First-principles data

According to r2SCAN+rVV10, KAs2O3I (No. 160) has a unit cell volume (hexagonal axes) of 453.6 Å³, a number of formula units Z of 3 and a volume per atom of 21.60 Å³.